Computed values

According to rev-vdW-DF2, NaAg3HfS4 (P-43m) has a volume of the unit cell (Z = 1) of 226.3 Å³.
At the r2SCAN meta-GGA level, SrMoSe$_4$ (strontium molybdenum selenide) (I4$_1$/a, No. 88) shows a volume of the unit cell of 721.7 Å³, a number of formula units Z of 4 and a volume per atom of 30.07 Å³.
At the r2SCAN meta-GGA level, CaMgAlPN$_4$ (I$\bar{4}$, No. 82) shows a volume of the unit cell (Z = 2) of 179.7 Å³.
At the MACE-MPA-0 (machine-learned potential) level, CuIrNi2Al4 (Pmm2) shows a volume of the unit cell (8 atoms) of 101.8 Å³.
According to r2SCAN+rVV10, Ca$_4$Se$_3$S (Pm$\bar{3}$m, No. 221) has a volume of the unit cell of 200.4 Å³ and a number of formula units Z of 1.
According to PET-MAD-S 1.6 (machine-learned potential), TiAsTe (C2/m, No. 12) has a volume of the unit cell of 247.2 Å³, a number of atoms in the cell of 12 and a volume per atom of 20.60 Å³.
At the r2SCAN meta-GGA level, antifluorite K2PtCl6 (Fm-3m) shows a volume of the unit cell of 934.4 Å³, a number of formula units Z of 4 and a volume per atom of 25.96 Å³.
At the CHGNet 0.3.0 (machine-learned potential) level, Zr$_3$SiO$_8$ (P2/m, No. 10) shows a volume of the unit cell of 142.9 Å³ and a number of formula units Z of 1.
At the BEEF-vdW level, KAgSe (potassium silver selenide) (P6$_3$/mmc, No. 194) shows a volume of the unit cell (6 atoms) of 176.7 Å³.
According to r2SCAN meta-GGA, ordered Ga$_{0.4}$Al$_{0.6}$As (Cm, No. 8) has a volume of the unit cell (20 atoms) of 456.8 Å³ and a volume per atom of 22.84 Å³.
At the r2SCAN+rVV10 level, MgAl$_2$Te$_4$ (magnesium aluminum telluride) (P$\bar{4}$2m, No. 111) shows a volume of the unit cell (Z = 1) of 224.3 Å³.
According to r2SCAN+rVV10, ZnSnSe$_2$ (zinc tin selenide) (P3m1, No. 156) has a volume of the unit cell of 102.8 Å³, a number of formula units Z of 1 and a volume per atom of 25.71 Å³.
According to DFT (PBE), Al3GaAs4 (Pm-3m) has a volume of the unit cell (8 atoms) of 152.1 Å³.
According to r2SCAN meta-GGA, L11 PtCu has a volume of the unit cell (hexagonal axes, 6 atoms) of 81.70 Å³ and a volume per atom of 13.62 Å³.
At the r2SCAN meta-GGA level, SrBi$_2$O$_6$ (strontium bismuth oxide) (P$\bar{3}$1m, No. 162) shows a volume of the unit cell (Z = 1) of 144.4 Å³.
At the SCAN level, hexagonal vanadium diboride shows a volume of the unit cell of 23.15 Å³ and a number of atoms in the cell of 3.
At the r2SCAN meta-GGA level, La2PdAu (P21/m) shows a volume of the unit cell (8 atoms) of 213.3 Å³.
According to AM05, Ag$_3$Au$_3$O$_4$ (silver gold oxide) (R$\bar{3}$m, No. 166) has a volume of the unit cell (hexagonal axes, 30 atoms) of 481.1 Å³ and a volume per atom of 16.04 Å³.
According to r2SCAN meta-GGA, LuY$_2$Mg$_3$Cu$_3$ intermetallic (Amm2, No. 38) has a volume of the unit cell (Z = 2) of 376.0 Å³ and a volume per atom of 20.89 Å³.
At the r2SCAN meta-GGA level, Cu2ZnGeSeS3 (Cm) shows a volume of the unit cell (Z = 2) of 308.5 Å³.
According to r2SCAN+rVV10, Ac$_3$SnS$_3$ (actinium tin sulfide) (R32, No. 155) has a volume of the unit cell (hexagonal axes, Z = 6) of 1297 Å³.
According to DFT (PBEsol), In5PAs3Sb (Imm2) has a volume of the unit cell of 576.3 Å³ and a number of formula units Z of 2.
At the r2SCAN meta-GGA level, Ti2Ta3B6 (Cmmm) shows a volume of the unit cell (Z = 2) of 227.5 Å³ and a volume per atom of 10.34 Å³.
At the HSE06 hybrid DFT level, RbYbS2 (P63/mmc) shows a volume of the unit cell of 209.8 Å³, a number of formula units Z of 2 and a volume per atom of 26.23 Å³.